According to DFT (r2SCAN), Sr2CaGa3Sn3H3 in R3 has a volume of the conventional unit cell (hexagonal axes, Z = 3) of 774.4 Å³.
At the SevenNet-0 (machine-learned potential) level, LaCuAs in P-6m2 shows a conventional cell volume (3 atoms) of 65.35 Å³ and a volume per atom of 21.78 Å³.
At the DFT (LDA) level, Cd4La in I4/mmm shows a cell volume V of 242.1 Å³ and a number of atoms in the cell of 10.
At the DFT (r2SCAN) level, Ag2MgO2 in I-42d shows a unit cell volume of 269.2 Å³ and a number of formula units Z of 4.
At the PET-MAD-S 1.6 (machine-learned potential) level, GeSi in R3m shows a volume of the conventional unit cell (hexagonal axes) of 513.5 Å³, a number of atoms in the cell of 24 and a volume per atom of 21.40 Å³.
At the DFT (r2SCAN) level, HfOs2Zr in P4/mmm shows a unit cell volume of 69.20 Å³ and a number of formula units Z of 1.
At the DFT (r2SCAN) level, AlCoGe in Imma shows a unit cell volume (Z = 8) of 348.1 Å³.
At the DFT (r2SCAN) level, Cd2Mg4S3Se3 in P1 shows a volume of the conventional unit cell (Z = 1) of 301.8 Å³ and a volume per atom of 25.15 Å³.
According to DFT (r2SCAN), Mo2Ta5 in I4/mmm has a unit-cell volume (14 atoms) of 241.3 Å³.
At the hybrid DFT (HSE06) level, HgSnTe4Zn2 in C2/m shows a cell volume V (Z = 2) of 424.2 Å³.
At the WC level, diamond cubic Si in Fd-3m shows a volume of the unit cell (8 atoms) of 163.5 Å³.
According to r2SCAN+U, O4TiW in Cmmm has a unit-cell volume (Z = 2) of 132.6 Å³.
At the SevenNet-l3i5 (machine-learned potential) level, MoO4Pb in I41md shows a cell volume V of 357.9 Å³, a number of atoms in the cell of 24 and a volume per atom of 14.91 Å³.
At the DFT (r2SCAN) level, Al2N4ScY in P4/mmm shows a volume of the unit cell of 88.73 Å³ and a number of formula units Z of 1.
At the DFT (r2SCAN) level, Mn2Ru in Pnma shows a volume of the unit cell of 164.9 Å³ and a number of formula units Z of 4.
At the DFT (PBEsol) level, HfN4V3 in I4/mmm shows a cell volume V (16 atoms) of 148.9 Å³ and a volume per atom of 9.305 Å³.
According to DFT (PBEsol), CoTa in P-6m2 has a unit cell volume (Z = 1) of 28.24 Å³ and a volume per atom of 14.12 Å³.
According to SOGGA11, Nb6Mo5Ti in Immm has a conventional cell volume (24 atoms) of 398.8 Å³.
At the SOGGA level, Mo3Ta2W in Cmm2 shows a cell volume of 192.2 Å³ and a number of formula units Z of 2.
According to DFT (r2SCAN), N6Ta3Y in Pnma has a unit-cell volume (Z = 8) of 976.8 Å³.
According to r2SCAN+rVV10, AsGaP2S6 in R3 has a volume of the conventional unit cell (hexagonal axes) of 678.0 Å³ and a number of formula units Z of 3.
At the MACE-MPA-0 (machine-learned potential) level, CdNi4Sc in F-43m shows a volume of the conventional unit cell (24 atoms) of 327.2 Å³.
At the DFT (r2SCAN) level, AlBa2Ga3 in Cm shows a volume of the unit cell (12 atoms) of 312.5 Å³ and a volume per atom of 26.04 Å³.
At the DFT (r2SCAN) level, CaNiO in P42/mmc shows a cell volume V of 86.34 Å³ and a number of atoms in the cell of 6.
According to hybrid DFT (HSE06), Nb4W5 in P-3m1 has a unit cell volume (9 atoms) of 149.0 Å³ and a volume per atom of 16.55 Å³.
At the DFT (r2SCAN) level, Ta2Fe3Co in P63/mmc shows a volume of the conventional unit cell (12 atoms) of 160.1 Å³.
According to DFT (r2SCAN), Cu3Au-type Pt3Zn has a unit cell volume of 59.09 Å³ and a number of formula units Z of 1.
At the DFT (PBE) level, Au3CuSn4 in C2/m shows a conventional cell volume (Z = 2) of 363.2 Å³ and a volume per atom of 22.70 Å³.
At the SCAN level, AgBiCa2Se4 in P2/m shows a unit cell volume (Z = 1) of 205.1 Å³.
At the DFT (PBEsol) level, TaVN2 in Pmm2 shows a cell volume (Z = 1) of 38.26 Å³ and a volume per atom of 9.565 Å³.
At the DFT (r2SCAN) level, Al2CrCuPt2Ti2 in P-4m2 shows a unit cell volume (Z = 1) of 112.8 Å³.
At the AM05 level, Au3Sb in Pmm2 shows a volume of the conventional unit cell of 76.05 Å³, a number of atoms in the cell of 4 and a volume per atom of 19.01 Å³.